Calculated properties

Calculations on B27 YCu with r²SCAN yield a C11 of 98.8 GPa, a C12 of 55.4 GPa, a C13 of 56.0 GPa, a C22 of 117 GPa, a C23 of 52.3 GPa and a C33 of 106 GPa. Calculations on Nb5Mo4Au [P4/mmm] with r²SCAN yield a C11 of 339 GPa, a C12 of 157 GPa, a C13 of 153 GPa, a C33 of 309 GPa, a C44 of 50.0 GPa and a C66 of 44.1 GPa. With r²SCAN, we obtain for Rh4SnGe3 [Pm] a C11 of 298 GPa, a C12 of 133 GPa, a C13 of 128 GPa, a C22 of 132 GPa, a C23 of 139 GPa and a C33 of 218 GPa. Calculations on C10H7F2N3O [P-1] with r²SCAN+rVV10 yield a C44 of 7.4 GPa, a C55 of 9.5 GPa, a C66 of 6.8 GPa, a C14 of -0.6 GPa, a C15 of 2.9 GPa and a C16 of -1.0 GPa. Calculations on AgMg2InSe4 [I-42m] with r²SCAN+rVV10 yield a C11 of 64.3 GPa, a C12 of 47.3 GPa, a C13 of 46.2 GPa, a C33 of 60.2 GPa, a C44 of 21.1 GPa and a C66 of 22.0 GPa. With r²SCAN, we obtain for BaMg11Au [C2/m] a C11 of 71.1 GPa, a C12 of 21.7 GPa, a C13 of 22.6 GPa, a C22 of 68.2 GPa, a C23 of 29.4 GPa and a C33 of 63.0 GPa. With r²SCAN, we obtain for Na5LuW4O16 [I41/a] a C11 of 96.1 GPa, a C12 of 39.9 GPa, a C13 of 41.4 GPa, a C33 of 81.8 GPa, a C44 of 22.8 GPa and a C66 of 23.1 GPa. Calculations on Mg3Cu2 [P4/mbm] with r²SCAN yield a C11 of 111 GPa, a C12 of 40.0 GPa, a C13 of 51.0 GPa, a C33 of 79.4 GPa, a C44 of 58.0 GPa and a C66 of 38.9 GPa.